crystal, space group, functional, remark, barrier to splitting gaseous H2S in r2SCAN [eV]
LuPd2Ge(101) slab, Pnma, r2SCAN meta-GGA, "on (101), with the saddle 0.90 eV below the gas", 0.00